r2SCAN run on YHf2N3 [P-3m1], (10-12) surface (remark: on (10−12), O next to Y, H to N) finished: EFS(H2O dissociation, adjacent fragments, r²SCAN) = -1.26 eV